DFT results

Within DFT (r2SCAN), Y3Ga2Ge3 (space group I4cm, #108) is found to have a principal EFG component Vzz at the Ga site of 2.79 ×10²¹ V/m², an asymmetry parameter η of the Ga EFG tensor of 0.32, a magnitude of the Ga quadrupole coupling constant of 11.5 MHz and a highest nuclear quadrupole resonance frequency of gallium of 5.87 MHz. CoTi3V2(PO4)6 (space group P1) was studied in r2SCAN+U, where its principal EFG component Vzz at the Co site equals 10.1 ×10²¹ V/m², its asymmetry parameter η of the Co EFG tensor equals 0.32, its magnitude of the Co quadrupole coupling constant equals 102 MHz and its highest nuclear quadrupole resonance frequency of cobalt equals 21.7 MHz. Within DFT (r2SCAN), CaNpRh5P2 (space group P4/mmm, #123) is found to have a principal EFG component Vzz at the Ca site of -3.25 ×10²¹ V/m², an asymmetry parameter η of the Ca EFG tensor of 0.07, a magnitude of the Ca quadrupole coupling constant of 3.21 MHz, a highest nuclear quadrupole resonance frequency of calcium of 0.687 MHz, a principal EFG component Vzz at the P site of 5.33 ×10²¹ V/m² and an asymmetry parameter η of the P EFG tensor of 0.03. FeRu2Ir6 (space group C2/m, #12) was studied in DFT (r2SCAN), where its principal EFG component Vzz at the Fe site equals -0.93 ×10²¹ V/m², its asymmetry parameter η of the Fe EFG tensor equals 0.56, its principal EFG component Vzz at the Ru site equals 1.69 ×10²¹ V/m², its asymmetry parameter η of the Ru EFG tensor equals 0.95, its magnitude of the Ru quadrupole coupling constant equals 18.8 MHz and its highest nuclear quadrupole resonance frequency of ruthenium equals 5.00 MHz. Au8Ga2Sn (space group C2/m, #12) was studied in DFT (r2SCAN), where its principal EFG component Vzz at the Ga site equals -2.69 ×10²¹ V/m², its asymmetry parameter η of the Ga EFG tensor equals 0.60, its magnitude of the Ga quadrupole coupling constant equals 11.1 MHz, its highest nuclear quadrupole resonance frequency of gallium equals 5.88 MHz, its principal EFG component Vzz at the Sn site equals -10.0 ×10²¹ V/m² and its asymmetry parameter η of the Sn EFG tensor equals 0.26. Within r2SCAN+U, MnZr(AsO4)2 (space group I-4m2, #119) is found to have a principal EFG component Vzz at the Mn site of 2.69 ×10²¹ V/m², an asymmetry parameter η of the Mn EFG tensor of 0.00, a magnitude of the Mn quadrupole coupling constant of 21.5 MHz, a highest nuclear quadrupole resonance frequency of manganese of 6.44 MHz, a principal EFG component Vzz at the Zr site of 0.35 ×10²¹ V/m² and an asymmetry parameter η of the Zr EFG tensor of 0.01. AgSc2InTe4 (space group Cmcm) was studied in r2SCAN+rVV10, where its principal EFG component Vzz at the In site equals -3.15 ×10²¹ V/m², its asymmetry parameter η of the In EFG tensor equals 0.83, its magnitude of the In quadrupole coupling constant equals 58.8 MHz and its highest nuclear quadrupole resonance frequency of indium equals 9.23 MHz. Within DFT (r2SCAN), NiPSe (space group P21/c) is found to have a principal EFG component Vzz at the Ni site of 1.58 ×10²¹ V/m², an asymmetry parameter η of the Ni EFG tensor of 0.38, a magnitude of the Ni quadrupole coupling constant of 6.20 MHz, a highest nuclear quadrupole resonance frequency of nickel of 3.17 MHz, a principal EFG component Vzz at the P site of 7.96 ×10²¹ V/m² and an asymmetry parameter η of the P EFG tensor of 0.28.